r2SCAN gives ScSbO4 (space group Cmmm, no. 65) (absolute temperature 300 K) a κph of 35 W m-1 K-1, an isotopically pure κph of 35 W m-1 K-1, a phonon thermal conductivity κph in grains of size 100 nm of 19 W m-1 K-1, a phonon thermal diffusivity of 14 mm²/s, a CV per unit volume of 2.57 MJ/(m³ K) and a heat-capacity-weighted mean anharmonic linewidth relative to frequency (%) of 0.94.
r2SCAN+rVV10 shifted to the HSE06 gap gives Rb2KVS4 (space group Pmmn, no. 59) a calculated absorption onset energy minus bandgap of 0.24 eV, a threshold energy for direct absorption of 10 per micrometer of 2.62 eV, a direct absorption coefficient at 589 nm of 0.00 per μm and an ideal solar conversion efficiency of a 0.5 micron thick PV cell without phonon-assisted absorption of 11.0 %.
r2SCAN gives Sc6Ru5Sb (space group Immm, no. 71) a plasma energy ħω_p of 3.88 eV, a Fermi-surface rms average of vF of 5.50 ×10⁵ m/s, a resistivity–mean free path product (ρλ) of 19.3 ×10⁻¹⁶ Ω m², a lowest plasma frequency ωp of 2.48 eV, a max. plasma freq. of 5.57 eV and a resistivity–mean free path product along the best axis of 10.5 ×10⁻¹⁶ Ω m².
PBEsol predicts that V5S4 (space group I4/m, no. 87) has a DOS within ~0.2 eV of EF of 0.601 states/eV per atom.
HSE06 predicts that Ge3Bi10Se2Te21 (space group P3, no. 143) (short dopant–dopant distance) has a calculated widest band gap in the vicinity of the Fermi level of 0.606 eV and a calculated HOMO-LUMO gap of 0.606 eV.
r2SCAN predicts that Pd3AuZn6 (space group P2_1/m, no. 11) has an average QTAIM atomic volume of Pd of 17.1 Å³, an average QTAIM atomic volume of Au of 19.5 Å³ and an average QTAIM atomic volume of Zn of 12.1 Å³.
PBEsol gives HfTiGe4 (space group Amm2, no. 38) ((001)-plane biaxial strain: -2.4%) (remark: without LO-TO splitting) a highest Γ-point phonon frequency of 289 cm-1.
r2SCAN predicts that Zn2STe (space group P3m1, no. 156) has a wavenumber of the lowest-lying optical phonon at the Brillouin zone centre (negative if imaginary) of 36.95 cm-1.
r2SCAN predicts that Mg3Ni2Ga9 (space group Immm, no. 71) has a 450 nm reflectance of 64 %, a 550 nm reflectance of 65 %, a 633 nm reflectance of 65 % and a 650 nm reflectance of 65 %.
PBEsol gives Cs4BeAs2 (space group R-3m) (remark: doubtful) a one-third of the trace of the high-frequency dielectric tensor of 5.255, an average κL at 300 K of 0.524 W m-1 K-1, a phonon thermal conductivity κph in the plane normal to c at 300 K of 0.537 W m-1 K-1, a c-axis component of the lattice thermal conductivity tensor at 300 K of 0.497 W m-1 K-1, a Tr(κL)/3 at 300 K with zero isotopic mass variance of 0.524 W m-1 K-1 and a direction-averaged n(0) of 2.292.
r2SCAN shifted to the HSE06 gap gives SrMg5P4 (space group P-3m1, no. 164) a calculated absorption onset energy minus bandgap of 0.85 eV, a threshold energy for direct absorption of 10 per micrometer of 2.94 eV, a direct absorption coefficient at 589 nm of 0.00 per μm and an ideal solar conversion efficiency of a 0.5 micron thick PV cell without phonon-assisted absorption of 5.4 %.
HSE06 predicts that promethium(III) iodide (space group P6_3/mmc, no. 194) (remark: 4f levels left out) has a calculated minimum direct energy gap of 2.68 eV and a calculated band gap including spin-orbit coupling of 2.61 eV.